1. Hf3S in R-3c, No. 167: HSE06 cell volume V (hexagonal axes, 24 atoms) 498.0 Å³, volume per atom 20.75 Å³
2. NbO2 in Pnma, No. 62: SevenNet-l3i5 (machine-learned potential) cell volume V (12 atoms) 158.7 Å³
3. Ra2Fe2O5 in I4/mmm, No. 139: r2SCAN+U cell volume V 275.6 Å³, number of atoms in the cell 18
4. Pb5CdSeTe5 in P3m1: GFN1-xTB (tight binding) cell volume V 351.7 Å³, number of atoms in the cell 12
5. Cu3BiO6 in Cmmm: r2SCAN cell volume V (Z = 2) 223.0 Å³, volume per atom 11.15 Å³
6. SrPdRhGe2 in I-4m2, No. 119: r2SCAN cell volume V (Z = 2) 194.2 Å³
7. LiMn2O(PO4)2 in Pnma: r2SCAN+U cell volume V (56 atoms) 636.7 Å³
8. GeTaCSn in Pmm2, No. 25: r2SCAN cell volume V (4 atoms) 78.17 Å³
9. ScBeB4 in Cmmm, No. 65: r2SCAN cell volume V (Z = 4) 203.5 Å³, volume per atom 8.480 Å³
10. LiMg11HgAu5Al6O24 in P-1: r2SCAN+rVV10 cell volume V 489.1 Å³, number of atoms in the cell 48
11. SnB2TiSe6 in R-3, No. 148: PBEsol cell volume V (hexagonal axes) 680.2 Å³, number of atoms in the cell 30
12. LaYAl2O6 in I-42m, No. 121: PBEsol cell volume V 208.4 Å³, number of formula units Z 2
13. Nd10OSe14 in I41/acd, No. 142: rVV10 cell volume V (200 atoms) 5296 Å³, volume per atom 26.48 Å³
14. Fe3Ni in Fm-3m, No. 225: LDA cell volume V 169.9 Å³, number of formula units Z 4, volume per atom 10.62 Å³
15. stannite-type Zn2CuGaS4: HSE06 cell volume V (16 atoms) 311.0 Å³, volume per atom 19.44 Å³
16. Au4SnPbSb4 in C2/m, No. 12: HSE06 cell volume V (20 atoms) 491.0 Å³
17. LiCaC2N in P1: r2SCAN cell volume V (Z = 2) 123.2 Å³
18. SiGe5N8 in Pm, No. 6: r2SCAN+D3(BJ)-ATM cell volume V 166.9 Å³, number of atoms in the cell 14
19. SiGeN2O in P21: MACE-MPA-0 (machine-learned potential) cell volume V (Z = 2) 132.3 Å³
20. CaScSb2 in I4/mmm: PBEsol cell volume V 432.3 Å³, number of formula units Z 4, volume per atom 27.02 Å³
21. TaNbO5 in Immm, No. 71: PBEsol cell volume V (Z = 4) 385.7 Å³
22. Pd5HgS in P4/mmm: r2SCAN cell volume V 111.0 Å³, number of atoms in the cell 7, volume per atom 15.86 Å³
23. Mo2C in I4/mcm, No. 140: r2SCAN cell volume V 140.6 Å³, number of atoms in the cell 12
24. SrBiFe2O6 in R-3, No. 148: r2SCAN cell volume V (hexagonal axes, Z = 6) 697.8 Å³